[r²SCAN] monoclinic Rb3IrF6 [C2/m, monoclinic]: volume = 18.9 Å3/atom